| Compound | Symmetry | Functional | Result |
|---|---|---|---|
| Se$_{3}$S$_{5}$ | P1, No. 1 | PBEsol+D3(BJ) | cell volume 180.1 Å³; number of atoms in the cell 8 |
| InOBr | Pmmn, No. 59 | rev-vdW-DF2 | cell volume (Z = 2) 130.4 Å³ |
| LaAuGa | P63/mmc | r2SCAN+D3(BJ)-ATM | cell volume 140.8 Å³; number of atoms in the cell 6; volume per atom 23.46 Å³ |
| Cd$_{4}$SSe$_{2}$Te | Pmm2, No. 25 | r²SCAN | cell volume (8 atoms) 235.4 Å³; volume per atom 29.42 Å³ |
| BiAlRbH | P3m1, No. 156 | SG4 | cell volume (Z = 1) 109.7 Å³; volume per atom 27.44 Å³ |
| 1T-NbSe2 | P-3m1 | GFN1-xTB (tight binding) | cell volume 51.89 Å³; number of atoms in the cell 3; volume per atom 17.30 Å³ |
| Au$_{2}$KCs$_{3}$P$_{2}$ | Pm, No. 6 | PBEsol+D3(BJ) | cell volume 237.9 Å³; number of atoms in the cell 8; volume per atom 29.74 Å³ |
| SnNi$_{2}$Y | P6$_{3}$/mmc, No. 194 | r²SCAN | cell volume (Z = 2) 140.8 Å³ |
| W$_{2}$Ta | Fmmm, No. 69 | MACE-MPA-0 (machine-learned potential) | cell volume (Z = 4) 201.2 Å³ |
| PtSn$_{2}$HfSe$_{8}$ | P2/m, No. 10 | HSE06+D3 | cell volume (Z = 1) 307.4 Å³ |
| Ga$_{2}$CuCr | P4/mmm, No. 123 | r²SCAN | cell volume (4 atoms) 55.08 Å³; volume per atom 13.77 Å³ |
| Hf2VWSi4 | Pmmm | GGA-PBE | cell volume 125.0 Å³; number of formula units Z 1; volume per atom 15.63 Å³ |
| HgCd$_{3}$Se$_{4}$ | P3m1, No. 156 | PET-OMAD-S (machine-learned potential) | cell volume 453.1 Å³; number of formula units Z 2; volume per atom 28.32 Å³ |
| Be$_{5}$Ni$_{4}$ThSi$_{4}$ | I4/mcm, No. 140 | r²SCAN | cell volume (Z = 4) 646.8 Å³; volume per atom 11.55 Å³ |
| KNbNiAs2 | I-4m2 | r2SCAN+rVV10 | cell volume 218.9 Å³; number of formula units Z 2; volume per atom 21.89 Å³ |
| C$_{20}$H$_{10}$CoN$_{12}$ | P$\bar{1}$, No. 2 | r2SCAN+rVV10 | cell volume 491.5 Å³; number of atoms in the cell 43 |